Simulation summary

DFT (r2SCAN) run on Rh2RuTa3 (space group No. 74) finished: Ta 5d PDOS per atom integrated over occupied states = 3.8, EF-referenced center of mass of the occupied Ta 5d partial DOS = -2.80 eV, Ru 4d PDOS per atom integrated over occupied states = 7.3, EF-referenced center of mass of the occupied Ru 4d partial DOS = -2.97 eV, Rh 4d PDOS per atom integrated over occupied states = 8.2, EF-referenced center of mass of the occupied Rh 4d partial DOS = -3.19 eV
r2SCAN+rVV10 run on Cd3MgSe4 (space group No. 215), at T = 300 K finished: frequency at 50% cumulative lattice thermal conductivity = 26 cm-1, frequency at 90% cumulative lattice thermal conductivity = 62 cm-1